Simulation summary

We ran r2SCAN meta-GGA on Au2Ba4O6S2Sr (C2/m, monoclinic) (remark: doubtful: the cell and its end members may not have kept one structure) and found that its ΔE_mix vs. I4/mmm Ba4SrAu2O8 and I4/mmm Ba4SrAu2S8 is 73.45 meV atom⁻¹.